DFT results

β-SrCN2 (R-3m), Ni on Sr's site, in the growth that favours it most
functional: r2SCAN with HSE06 band edges
formation energy for E_F in the middle of the band gap: 3.70 eV

BaAl2O(BO3)2 (R32, #155), B_Al, in the growth limit that most favours this defect
functional: r2SCAN with HSE06 band edges
remark: further charges may be stable
formation energy for E_F in the middle of the band gap: 1.09 eV

Mg3HgS4 (Pmn21), N on S's site, site 4b at 0.24 0.34 0.13, in the growth that favours it most
functional: r2SCAN with HSE06 band edges
remark: further charges may be stable
formation energy for E_F in the middle of the band gap: 3.65 eV

Hf3ZrO8 (P1, #1), V_Hf, lattice site 1a (0 0.5 0.44), growth environment most favourable for its incorporation
functional: r2SCAN with HSE06 band edges
formation energy for E_F in the middle of the band gap: 1.93 eV

monoclinic GeP (C2/m, #12), Si_P, Wyckoff position 4i (0.34, 0, 0.32), at the chemical potential limit that most favours the defect
functional: r2SCAN+rVV10 with HSE06 band edges
formation energy for E_F in the middle of the band gap: 1.03 eV

Mg2(SeO3)F2 (Pnma, #62), N_O, growth environment most conducive to this defect, lattice site 4c (0.16, 0.25, 0.1)
functional: r2SCAN with HSE06 band edges
formation energy for E_F in the middle of the band gap: 3.44 eV

double perovskite Sr2MgMoO6 (I4/m, #87), F_O, 8h site at (0.22, 0.29, 0), under the most favorable growth conditions for the defect
functional: r2SCAN with HSE06 band edges
remark: further charges may be stable
formation energy for E_F in the middle of the band gap: -0.94 eV

Tl2GeSe3 (P-1, #2), Ge_i, in the growth limit that most favours this defect
functional: r2SCAN+rVV10 with HSE06 band edges
remark: further charges may be stable
formation energy for E_F in the middle of the band gap: 1.46 eV

Ag2HgSnSeS3 (Cm, #8), V_S, 4b lattice site, (x, y, z) = (0.36, 0.26, 0.24), growth limit where this defect forms most easily
functional: r2SCAN+rVV10 with HSE06 band edges
remark: further charges may be stable
formation energy for E_F in the middle of the band gap: 1.25 eV

BaPdTeO6 (P312, #149), N_O, in equilibrium with the host's decomposition products
functional: r2SCAN with HSE06 band edges
formation energy for E_F in the middle of the band gap: 4.18 eV

Mg2Cd2Te3Se (C2, #5), V_Cd, in the growth limit that most favours this defect
functional: r2SCAN+rVV10 with HSE06 band edges
remark: further charges may be stable
formation energy for E_F in the middle of the band gap: 1.56 eV

NiAs-type MgTe (P6_3/mmc, #194), F_Te, in the growth limit that most favours this defect
functional: r2SCAN+rVV10 with HSE06 band edges
formation energy for E_F in the middle of the band gap: 0.86 eV

NaErO2 (C2/c, #15), Tm_Na, site 4e, (x, y, z) = (0, 0.82, 0.25), μ limit with the lowest defect E_form
functional: r2SCAN with HSE06 band edges
remark: further charges may be stable
formation energy for E_F in the middle of the band gap: -1.05 eV

KBOF2 (P2_1/c, #14), F_O, site 4e, (x, y, z) = (0.2, 0.14, 0.3), μ limit with the lowest defect E_form
functional: r2SCAN with HSE06 band edges
formation energy for E_F in the middle of the band gap: 0.96 eV

MgZnO2 (R-3m, #166), Mg_Zn, in the growth limit that most favours this defect
functional: r2SCAN with HSE06 band edges
remark: Its formation energy is below zero at every Fermi level, so either the crystal takes up this defect in bulk, or a competing phase that would limit it isn't listed
formation energy for E_F in the middle of the band gap: -0.32 eV

beta-BeO, H_i, in the growth limit that most favours this defect
functional: r2SCAN with HSE06 band edges
formation energy for E_F in the middle of the band gap: 3.19 eV